First-principles data

r2SCAN gives In3S4 (space group Fd-3m) an rms Fermi velocity of 6.01 10⁵ m/s, a Drude plasma frequency for E ∥ a of 3.55 eV, a Drude plasma frequency for E ∥ b of 3.55 eV and an intraband plasma frequency for c-axis polarisation of 3.55 eV.
r2SCAN shifted to the HSE06 gap gives Ba2RhNbO6 (space group Fm-3m) a threshold energy for direct absorption of 10 per micrometer of 4.25 eV, a coefficient of direct absorption for 589 nm light of 0.00 per μm and a photovoltaic efficiency limit of a 0.5 μm film from direct optical transitions of 2.8 %.
r2SCAN with HSE06 band edges predicts that an Al_i center in Al2La4O9 (space group P21/c) (remark: further charges may be stable) has a zero-phonon transition energy for hole capture by the q = +1 defect of 4.04 eV, a relaxation energy for hole capture in charge state +1 of 1.02 eV, an average vibrational quantum for hole capture by a center of charge +1 of 67 meV, a lower-bound estimate of the Huang–Rhys parameter S for hole trapping in charge state +1 of 15.2, a classical energy barrier for hole capture by multiphonon emission at charge +1 of 2.23 eV and a vertical emission energy for radiative hole capture by the +1 state of 3.02 eV.
r2SCAN+rVV10 gives amorphous Sb21Ag15Te56Se8 (remark: a learned potential made the glass; this method failed its lab check; its conductivities tend to be low) an AF thermal conductivity at 600 K of 0.175 W/(m K).
r2SCAN gives IrMnLa2N4 (space group C2/m) a mass per unit volume of 8.38 g/cm³, a cohesive energy (E_coh) of 5.61 eV per atom and a DOS(EF) of 0.34 per eV per atom.
PET-OMat-S (machine-learned potential) predicts that SnPd2Au (space group P3m1) has a lowest Γ-point phonon frequency excluding acoustic modes (imaginary reported as negative) of 44.95 cm-1.
r2SCAN+rVV10 with HSE06 band edges predicts that an O_P center in BaP4Te2 (space group Pnma) (site 4c at 0.1 0.25 0.67) (remark: further charges may be stable) has a charge-state transition level (+1/−1) referenced to the VBM of 0.71 eV and a charge-state transition level (+1/−1) under the CBM of 1.00 eV.
HSE06 predicts that DyNa2IO6 (space group P21/c) (remark: 4f levels left out) has a theoretical bandgap of 4.65 eV.
r2SCAN gives PtPd4Zr2 (space group C2/m) a bulk modulus B of 180 GPa.
r2SCAN gives MgIrSn (space group F-43m) an absorption cross section per unit volume of a small sphere in water from 400 to 700 nm of 23 μm²/μm³ and an absorption cross section per unit volume of a small sphere in water from 700 to 1350 nm of 4.5 μm²/μm³.
r2SCAN gives GaZrMg (space group I4/mmm) a CIE 1976 lightness of 75, a CIELAB red-green coordinate a* of -1, a color parameter b* of -1 and a C* of 1.
r2SCAN+rVV10 gives the SnHf2(210) surface (space group Pnma) a work function φ of 4.31 eV.
r2SCAN predicts that Ru2NiLa4 (space group Fdd2) has a ρ × λ (worst axis) of 42.0 ×10⁻¹⁶ Ω m².
r2SCAN+rVV10 shifted to the HSE06 gap gives In2Se3 (indium(III) selenide) (space group Cc) a long-wavelength index of refraction of 2.64, an electronic contribution to the dielectric constant of 6.98, a refractive index n (λ = 589 nm) of 2.95, a long-wavelength birefringence of 0.024, a birefringence at 589 nm of 0.148 and a threshold energy for direct absorption of 1 per micrometer of 1.64 eV. In experiments on In2Se3 (phase not stated), the electronic permittivity is 9.53.
r2SCAN+rVV10 gives an orthorhombic NiSb2(110)/tetragonal BaSrTi2O6(110) [perovskite (100)] junction a shortest distance across the interface of 1.97 Å and an interface dipole Δ of 0.52 eV.
r2SCAN gives InIr4La8 (space group C2/m) a C11 of 53.5 GPa, a C12 of 39.7 GPa, a C13 of 34.1 GPa, a C22 of 81.3 GPa, a C23 of 43.3 GPa and a C33 of 70.0 GPa.